Simulation summary

Crystal	Symmetry	Theory	E above hull [meV per atom]	Cohesive energy E_c [eV per atom]	Crystal density [g/cc]	SOC-corrected formation energy [eV per atom]
LiSrPuTe₃	P2₁/m, #11	r2SCAN+rVV10	41	3.99	6.12	-1.502